[rVV10] LaGdH2I4 (C2/m, monoclinic): hole effective mass mh* harmonically averaged over directions = 1.523 m₀, highest spin magnetic moment among all atomic sites = 6.797 μ_B
[optPBE-vdW] CsAuH3 (I4/mmm, tetragonal): hole effective mass mh* harmonically averaged over directions = 0.634 m₀, GH = 7.82 GPa, VRH Young's modulus = 19.70 GPa, C11 = 24.58 GPa, C12 = 7.22 GPa, C13 = 8.78 GPa
[DFT-r2SCAN] BaSe3 (Pc) (remark: doubtful: it relaxed to a cell whose proportions differ from the given one's by over 8%): hole effective mass mh* harmonically averaged over directions = 0.705 m₀, GH = 6.65 GPa, VRH Young's modulus = 18.35 GPa, Poisson's ratio (Hill) = 0.380, polycrystalline longitudinal elastic wave velocity vl = 2.680 km s⁻¹
[r2SCAN+rVV10] SnGeSi2O8 (P2/m): hole effective mass mh* harmonically averaged over directions = 1.319 m₀
[PBEsol+D3] Mg2Sn2P3As (C2, monoclinic): hole effective mass mh* harmonically averaged over directions = 0.226 m₀
[DFT-PBEsol] NaAlSe2 (I-42d, tetragonal): hole effective mass mh* harmonically averaged over directions = 0.551 m₀, C11 = 66.60 GPa, C12 = 24.78 GPa, C13 = 26.42 GPa, C33 = 24.11 GPa
[DFT-PBEsol] Ta4Ir5P5 (I-4, tetragonal): hole effective mass mh* harmonically averaged over directions = 2.378 m₀
[vdW-DF3-opt1] Cs2HfClBr5 (I4mm, tetragonal) (remark: doubtful): hole effective mass mh* harmonically averaged over directions = 1.324 m₀
[GLLB-SC] Mg3BN3 (P4/mmm, tetragonal) (remark: doubtful): hole effective mass mh* harmonically averaged over directions = 1.192 m₀
[DFT-r2SCAN] Ba4Si2Se3S5 (P1, triclinic) (remark: doubtful): hole effective mass mh* harmonically averaged over directions = 0.580 m₀
[rVV10] ZrW2Se8 (P-3m1, trigonal): hole effective mass mh* harmonically averaged over directions = 0.533 m₀
[DFT (LDA)] Sn2Ge2STe3 (R3m, rhombohedral) (remark: doubtful): hole effective mass mh* harmonically averaged over directions = 0.105 m₀
[rev-vdW-DF2] SnC2O4 (C2/c) (remark: doubtful): hole effective mass mh* harmonically averaged over directions = 1.414 m₀
[DFT-r2SCAN] BaSrMgS2Br2 (Cmcm, orthorhombic) (remark: doubtful): hole effective mass mh* harmonically averaged over directions = 0.785 m₀
[DFT-r2SCAN] NaLiO2 (P6_3/mmc, hexagonal): hole effective mass mh* harmonically averaged over directions = 1.591 m₀
[MVS] CaLaSbTe (R3m, rhombohedral): hole effective mass mh* harmonically averaged over directions = 0.587 m₀
[PBEsol+U] Dy2VAsO8 (I-4m2, tetragonal), m/n superlattice, m = 1, n = 1: hole effective mass mh* harmonically averaged over directions = 3.735 m₀, highest spin magnetic moment among all atomic sites = 4.925 μ_B
[GLLB-SC] Cd2HgZnS4 (P-4m2, tetragonal): hole effective mass mh* harmonically averaged over directions = 0.346 m₀
[DFT (LDA)] Li2ZrCl6 (R-3, rhombohedral): hole effective mass mh* harmonically averaged over directions = 1.715 m₀
[r2SCAN+rVV10+SOC] Pb2TeBr2 (R-3m): hole effective mass mh* harmonically averaged over directions = 0.421 m₀
[TASK] In4Al2AsP5 (P3m1): hole effective mass mh* harmonically averaged over directions = 0.290 m₀
[DFT-r2SCAN] ZnMg2S2Se (C2, monoclinic): hole effective mass mh* harmonically averaged over directions = 0.496 m₀
[r2SCAN+rVV10] C8H18N4O6 (P2_1/c, monoclinic), at a pressure of 1 GPa: hole effective mass mh* harmonically averaged over directions = 5.344 m₀
[TASK] SrSnSe2 (Cm, monoclinic): hole effective mass mh* harmonically averaged over directions = 0.172 m₀
[TASK] SnGe3Se3Te (Amm2) (remark: doubtful): hole effective mass mh* harmonically averaged over directions = 0.114 m₀
[SOGGA11] LiSrAs (P6_3/mmc, hexagonal): hole effective mass mh* harmonically averaged over directions = 0.313 m₀, GH = 34.76 GPa, VRH Young's modulus = 81.94 GPa, C11 = 100.5 GPa, C12 = 19.91 GPa
[DFT-PBEsol] CaGe4O9 (C2) (remark: doubtful): hole effective mass mh* harmonically averaged over directions = 3.906 m₀
[DFT-r2SCAN] cubic pyrochlore Ca2Ta2O7, -2% isotropic strain within the (001) plane: hole effective mass mh* harmonically averaged over directions = 1.670 m₀, E_strain = 11.23 meV/atom, mean in-plane stress (negative in compression) = -6.782 GPa
[TM] C30H20OTe (P-1, triclinic): hole effective mass mh* harmonically averaged over directions = 3.194 m₀
[DFT-PBEsol] MgBeZnTe3 (P3m1, trigonal): hole effective mass mh* harmonically averaged over directions = 0.285 m₀, GH = 19.96 GPa, VRH Young's modulus = 52.41 GPa, C11 = 75.73 GPa, C12 = 29.83 GPa
[r2SCAN+D3(BJ)] C6H4BrPO2 (P1, triclinic), at a pressure of 2 GPa: hole effective mass mh* harmonically averaged over directions = 1.992 m₀
[TASK] KInBiH (P3m1, trigonal): hole effective mass mh* harmonically averaged over directions = 0.133 m₀